{"compound": "Mn4NbZr", "space_group": "C2/m, #12", "method": "DFT-r2SCAN", "remark": "metallic, and in good metals electrons carry most of the heat", "B/G": 1.03, "speed of longitudinal sound waves [km s⁻¹]": 5.44, "sound velocity v_T (shear mode) [km s⁻¹]": 3.54, "mean sound velocity v_m [km s⁻¹]": 3.88, "θ_Debye [K]": 462, "minimum lattice thermal conductivity κ_min [W/mK]": 1.1}
{"compound": "CrFeRh4Ga2", "space_group": "P4/mmm", "method": "DFT-r2SCAN", "remark": "metallic, and in good metals electrons carry most of the heat", "B/G": 2.17, "speed of longitudinal sound waves [km s⁻¹]": 5.86, "sound velocity v_T (shear mode) [km s⁻¹]": 3.13, "mean sound velocity v_m [km s⁻¹]": 3.50, "θ_Debye [K]": 437, "minimum lattice thermal conductivity κ_min [W/mK]": 1.2}
{"compound": "Ba2O5Y2", "space_group": "C2/m, #12", "method": "DFT-r2SCAN", "B/G": 2.44, "speed of longitudinal sound waves [km s⁻¹]": 5.42, "sound velocity v_T (shear mode) [km s⁻¹]": 2.79, "mean sound velocity v_m [km s⁻¹]": 3.13, "θ_Debye [K]": 359, "minimum lattice thermal conductivity κ_min [W/mK]": 0.91}
{"compound": "Sc2ZrRh3", "space_group": "P4/mmm", "method": "DFT-r2SCAN", "remark": "metallic, and in good metals electrons carry most of the heat", "B/G": 6.15, "speed of longitudinal sound waves [km s⁻¹]": 4.65, "sound velocity v_T (shear mode) [km s⁻¹]": 1.70, "mean sound velocity v_m [km s⁻¹]": 1.93, "θ_Debye [K]": 223, "minimum lattice thermal conductivity κ_min [W/mK]": 0.68}
{"compound": "Al4Au3PtSr2", "space_group": "P-4m2, #115", "method": "DFT-r2SCAN", "remark": "metallic, and in good metals electrons carry most of the heat", "B/G": 3.09, "speed of longitudinal sound waves [km s⁻¹]": 3.79, "sound velocity v_T (shear mode) [km s⁻¹]": 1.80, "mean sound velocity v_m [km s⁻¹]": 2.03, "θ_Debye [K]": 219, "minimum lattice thermal conductivity κ_min [W/mK]": 0.54}
{"compound": "C12H9EuN2O8", "space_group": "Cc, #9", "method": "r2SCAN+rVV10", "B/G": 2.37, "speed of longitudinal sound waves [km s⁻¹]": 4.03, "sound velocity v_T (shear mode) [km s⁻¹]": 2.09, "mean sound velocity v_m [km s⁻¹]": 2.34, "θ_Debye [K]": 321, "minimum lattice thermal conductivity κ_min [W/mK]": 0.97}
{"compound": "CdHg3Te4", "space_group": "Pmn21, #31", "method": "r2SCAN+rVV10", "B/G": 3.34, "speed of longitudinal sound waves [km s⁻¹]": 2.85, "sound velocity v_T (shear mode) [km s⁻¹]": 1.32, "mean sound velocity v_m [km s⁻¹]": 1.48, "θ_Debye [K]": 135, "minimum lattice thermal conductivity κ_min [W/mK]": 0.29}
{"compound": "La5SnSb4", "space_group": "I4/m", "method": "r2SCAN+rVV10", "remark": "metallic, and in good metals electrons carry most of the heat", "B/G": 2.10, "speed of longitudinal sound waves [km s⁻¹]": 3.82, "sound velocity v_T (shear mode) [km s⁻¹]": 2.06, "mean sound velocity v_m [km s⁻¹]": 2.30, "θ_Debye [K]": 210, "minimum lattice thermal conductivity κ_min [W/mK]": 0.41}
{"compound": "CoCuY2", "space_group": "Amm2, #38", "method": "DFT-r2SCAN", "remark": "metallic, and in good metals electrons carry most of the heat", "B/G": 2.72, "speed of longitudinal sound waves [km s⁻¹]": 4.11, "sound velocity v_T (shear mode) [km s⁻¹]": 2.04, "mean sound velocity v_m [km s⁻¹]": 2.29, "θ_Debye [K]": 247, "minimum lattice thermal conductivity κ_min [W/mK]": 0.60}
{"compound": "AuSiYb", "space_group": "Imm2, #44", "method": "DFT-r2SCAN", "remark": "metallic, and in good metals electrons carry most of the heat", "B/G": 1.79, "speed of longitudinal sound waves [km s⁻¹]": 3.83, "sound velocity v_T (shear mode) [km s⁻¹]": 2.17, "mean sound velocity v_m [km s⁻¹]": 2.41, "θ_Debye [K]": 266, "minimum lattice thermal conductivity κ_min [W/mK]": 0.63}
{"compound": "ScRu3Ga2", "space_group": "Cmmm", "method": "DFT-r2SCAN", "remark": "metallic, and in good metals electrons carry most of the heat", "B/G": 2.17, "speed of longitudinal sound waves [km s⁻¹]": 5.69, "sound velocity v_T (shear mode) [km s⁻¹]": 3.04, "mean sound velocity v_m [km s⁻¹]": 3.40, "θ_Debye [K]": 415, "minimum lattice thermal conductivity κ_min [W/mK]": 1.1}
{"compound": "C7H5Cl2FN2O3", "space_group": "P-1, #2", "method": "r2SCAN+rVV10", "B/G": 2.11, "speed of longitudinal sound waves [km s⁻¹]": 3.59, "sound velocity v_T (shear mode) [km s⁻¹]": 1.93, "mean sound velocity v_m [km s⁻¹]": 2.16, "θ_Debye [K]": 290, "minimum lattice thermal conductivity κ_min [W/mK]": 0.84}
{"compound": "RuIrGa2", "space_group": "Fm-3m", "method": "DFT-r2SCAN", "remark": "metallic, and in good metals electrons carry most of the heat", "B/G": 2.13, "speed of longitudinal sound waves [km s⁻¹]": 5.43, "sound velocity v_T (shear mode) [km s⁻¹]": 2.92, "mean sound velocity v_m [km s⁻¹]": 3.26, "θ_Debye [K]": 406, "minimum lattice thermal conductivity κ_min [W/mK]": 1.1}
{"compound": "ClLa5Sn3", "space_group": "P63/mcm, #193", "method": "DFT-r2SCAN", "remark": "metallic, and in good metals electrons carry most of the heat", "B/G": 1.68, "speed of longitudinal sound waves [km s⁻¹]": 3.95, "sound velocity v_T (shear mode) [km s⁻¹]": 2.27, "mean sound velocity v_m [km s⁻¹]": 2.52, "θ_Debye [K]": 239, "minimum lattice thermal conductivity κ_min [W/mK]": 0.48}
{"compound": "AsBi2Zr6", "space_group": "P-62m, #189", "method": "DFT-r2SCAN", "remark": "metallic, and in good metals electrons carry most of the heat", "B/G": 2.33, "speed of longitudinal sound waves [km s⁻¹]": 4.55, "sound velocity v_T (shear mode) [km s⁻¹]": 2.38, "mean sound velocity v_m [km s⁻¹]": 2.66, "θ_Debye [K]": 280, "minimum lattice thermal conductivity κ_min [W/mK]": 0.65}
{"compound": "Cu2La2O5", "space_group": "Pbam, #55", "method": "DFT-r2SCAN", "B/G": 2.22, "speed of longitudinal sound waves [km s⁻¹]": 5.49, "sound velocity v_T (shear mode) [km s⁻¹]": 2.91, "mean sound velocity v_m [km s⁻¹]": 3.25, "θ_Debye [K]": 418, "minimum lattice thermal conductivity κ_min [W/mK]": 1.2}